orthorhombic beryllium silicon nitride [Pna2₁, no. 33] by r²SCAN, of the electrons alone, at long wavelengths → refractive index (RI) 2.056, birefringence 0.045
tetragonal KNa₂BeF₅ [I4/mcm, no. 140] by r²SCAN, of the electrons alone, at long wavelengths → refractive index (RI) 1.380, birefringence 0.005
tetragonal yttrium oxybromide [P4/nmm, no. 129] by r²SCAN, of the electrons alone, at long wavelengths → refractive index (RI) 1.944, birefringence 0.169
rhombohedral KPbF₃ [R3c, no. 161] by r²SCAN, of the electrons alone, at long wavelengths → refractive index (RI) 1.612, birefringence 0.001
wolframite-type scandium niobate by r²SCAN, of the electrons alone, at long wavelengths → refractive index (RI) 2.232, birefringence 0.127
orthorhombic calcium metatantalate by r²SCAN, of the electrons alone, at long wavelengths → refractive index (RI) 2.134, birefringence 0.182
orthorhombic CaInBr₃ [Cmcm, no. 63] by r²SCAN, of the electrons alone, at long wavelengths → refractive index (RI) 1.979, birefringence 0.013
beta-BBO (barium borate) by r²SCAN, of the electrons alone, at long wavelengths → refractive index (RI) 1.640, birefringence 0.117 [experiment: refractive index = 1.67 (single crystal), size of the birefringence = 0.11 (β)]